r²SCAN gives EuPt5 (P6/mmm) a volume of the conventional unit cell of 110.5 Å³ and a number of formula units Z of 1.

r²SCAN gives Y8NSe3S4 (R-3m) a volume of the conventional unit cell (hexagonal axes) of 1031 Å³ and a number of atoms in the cell of 48.

r²SCAN gives CuCrZrSe4 (Imma) a volume of the conventional unit cell of 613.2 Å³, a number of formula units Z of 4 and a volume per atom of 21.90 Å³.

GGA-PBEsol gives HfIrSn (Pnma) a volume of the conventional unit cell of 226.6 Å³ and a number of formula units Z of 4.

revTPSS gives C16 Zr2Rh a volume of the conventional unit cell of 232.9 Å³ and a number of formula units Z of 4.

HSE gives WC-type ZrSe a volume of the conventional unit cell of 39.47 Å³ and a number of formula units Z of 1.

GGA-PBEsol gives Co7Al2 (P-3m1) a volume of the conventional unit cell of 98.31 Å³ and a number of atoms in the cell of 9.

r2SCAN+rVV10 gives Bi2MnSe4 (C2/m) a volume of the conventional unit cell of 374.4 Å³ and a number of atoms in the cell of 14.

SevenNet-0+D3(BJ) (machine-learned potential) gives Zn2SeTe (R3m) a volume of the conventional unit cell (hexagonal axes) of 304.8 Å³ and a number of atoms in the cell of 12.

WC predicts that hexagonal diamond Sn (P63/mmc) has a volume of the conventional unit cell of 141.9 Å³, a number of atoms in the cell of 4 and a volume per atom of 35.47 Å³.

MACE-MPA-0 (machine-learned potential) predicts that CdSe (P63/mmc) has a volume of the conventional unit cell (4 atoms) of 95.60 Å³.

r²SCAN gives InBP2 (R3m) a volume of the conventional unit cell (hexagonal axes) of 219.2 Å³ and a number of formula units Z of 3.

PET-OMat-S (machine-learned potential) predicts that ZnTe has a volume of the conventional unit cell (8 atoms) of 236.3 Å³.

HSEsol predicts that ZrNbTi2V2Ru2 (P-4m2) has a volume of the conventional unit cell of 124.7 Å³ and a number of atoms in the cell of 8.

r²SCAN predicts that Y20Si12C (P2/m) has a volume of the conventional unit cell of 796.0 Å³ and a number of formula units Z of 1.

r²SCAN predicts that LaZrCo2 (P4/mmm) has a volume of the conventional unit cell of 72.71 Å³ and a number of formula units Z of 1.